We ran r2SCAN on YSc3Zr2 (space group Cmcm) and found that its states at the Fermi level per eV per atom of its element (Y 4d) is 1.10, its states at the Fermi level per eV per atom of its element (Sc 3d) is 1.18 and its states at the Fermi level per eV per atom of its element (Zr 4d) is 0.98.
We ran r2SCAN on Ta2Mn3Ru (space group P6_3/mmc) and found that its states at the Fermi level per eV per atom of its element (Ta 5d) is 0.85, its states at the Fermi level per eV per atom of its element (Mn 3d) is 0.58 and its states at the Fermi level per eV per atom of its element (Ru 4d) is 0.54.
When Ni8Ge2Sb (space group C2/m) is calculated with r2SCAN, the states at the Fermi level per eV per atom of its element (Ni 3d) is 0.68, the states at the Fermi level per eV per atom of its element (Ge 4s) is 0.066, the states at the Fermi level per eV per atom of its element (Ge 4p) is 0.28, the states at the Fermi level per eV per atom of its element (Sb 5s) is 0.064 and the states at the Fermi level per eV per atom of its element (Sb 5p) is 0.27.
When CuScSn2Se5 (space group Cmc2_1) is calculated with r2SCAN+rVV10, the states at the Fermi level per eV per atom of its element (Cu 3d) is 0.61, the states at the Fermi level per eV per atom of its element (Sc 3d) is 0.24, the states at the Fermi level per eV per atom of its element (Sn 5s) is 0.24, the states at the Fermi level per eV per atom of its element (Sn 5p) is 0.20 and the states at the Fermi level per eV per atom of its element (Se 4p) is 0.54.
When SrNbRuAs2 (space group I-4m2) is calculated with r2SCAN, the states at the Fermi level per eV per atom of its element (Sr 4d) is 0.10, the states at the Fermi level per eV per atom of its element (Nb 4d) is 0.72, the states at the Fermi level per eV per atom of its element (Ru 4d) is 1.01, the states at the Fermi level per eV per atom of its element (As 4s) is 0.015 and the states at the Fermi level per eV per atom of its element (As 4p) is 0.14.
We ran r2SCAN on CaLa4Mg5 (space group P4/mmm) and found that its states at the Fermi level per eV per atom of its element (Ca 3d) is 0.62, its states at the Fermi level per eV per atom of its element (La 5d) is 1.25 and its states at the Fermi level per eV per atom of its element (La 4f) is 0.11.
We ran r2SCAN on Mg4Sc3Si8O24 (space group P2) and found that its states at the Fermi level per eV per atom of its element (Sc 3d) is 2.09, its states at the Fermi level per eV per atom of its element (Si 3p) is 0.012 and its states at the Fermi level per eV per atom of its element (O 2p) is 0.018.
When Nb4AuSnB2 (space group P-6m2) is calculated with r2SCAN, the states at the Fermi level per eV per atom of its element (Nb 4d) is 0.70, the states at the Fermi level per eV per atom of its element (Au 5d) is 0.12, the states at the Fermi level per eV per atom of its element (Sn 5s) is 0.007, the states at the Fermi level per eV per atom of its element (Sn 5p) is 0.11 and the states at the Fermi level per eV per atom of its element (B 2p) is 0.086.